DFT results

Within r2SCAN+rVV10 with HSE06 band edges, substitutional carbon on the arsenic site in SrCa8As6 (strontium calcium arsenide) (R-3, no. 148) is found to have a (+/0) thermodynamic transition level above the valence band edge of 0.21 eV, a (+/0) thermodynamic transition level below the conduction band edge of 1.84 eV, a (0/−) thermodynamic transition level above the valence band edge of 0.94 eV and a (0/−) thermodynamic transition level below the conduction band edge of 1.11 eV.
Te vacancy in Na3NdSc2Te6 (C2/m) (site 8j at 0.25 0.18 0.27) was studied in HSE (remark: further charges may be stable; 4f levels left out), where its (2+/+) thermodynamic transition level above the valence band edge equals 1.40 eV, its (2+/+) thermodynamic transition level below the conduction band edge equals 0.12 eV, its (+/0) thermodynamic transition level above the valence band edge equals 1.49 eV and its (+/0) thermodynamic transition level below the conduction band edge equals 0.03 eV.
A calcium vacancy in CaMgSi (calcium magnesium silicide) (Pnma, no. 62) was studied in r2SCAN with HSE06 band edges, where its (0/−) thermodynamic transition level above the valence band edge equals 0.01 eV, its (0/−) thermodynamic transition level below the conduction band edge equals 0.29 eV, its (−/2−) thermodynamic transition level above the valence band edge equals 0.03 eV and its (−/2−) thermodynamic transition level below the conduction band edge equals 0.27 eV.
Within HSE, In on Bi's site in BiInS3 (Pnma) (remark: further charges may be stable) is found to have a (2+/0) thermodynamic transition level above the valence band edge of 0.23 eV, a (2+/0) thermodynamic transition level below the conduction band edge of 1.94 eV, a (0/2−) thermodynamic transition level above the valence band edge of 2.16 eV and a (0/2−) thermodynamic transition level below the conduction band edge of 0.01 eV.
Be on Ga's site next to a vacancy of O in β-Ga2O3 (C2/m) was studied in HSE, where its (+/−) thermodynamic transition level above the valence band edge equals 3.57 eV and its (+/−) thermodynamic transition level below the conduction band edge equals 0.62 eV.
Substitutional lanthanum on the strontium site in Sr2Bi2O2Se3 (C2/m, no. 12) was studied in HSE, where its (+/−) thermodynamic transition level above the valence band edge equals 1.56 eV and its (+/−) thermodynamic transition level below the conduction band edge equals 0.13 eV.
Substitutional sulfur on the arsenic site in Sr3Si2As4 (C2/c, no. 15) (at (0.24, 0.43, 0.25), Wyckoff 8f) was studied in DD-RSH-CAM, where its (+/0) thermodynamic transition level above the valence band edge equals 1.56 eV and its (+/0) thermodynamic transition level below the conduction band edge equals 0.03 eV.
Within r²SCAN, a pair made of substitutional sulfur on the oxygen site and substitutional tin on the hafnium site in monoclinic HfO2 (P2_1/c, no. 14) (remark: S_O–Sn_Hf(+8) has rearranged away from the named sites; the host may rearrange around S_O–Sn_Hf(+8); S_O–Sn_Hf(+8) may not be converged; the host may rearrange around S_O–Sn_Hf(+6); S_O–Sn_Hf(+6) may not be converged; a level of S_O–Sn_Hf may be missing) is found to have a (8+/6+) thermodynamic transition level above the valence band edge of -0.56 eV.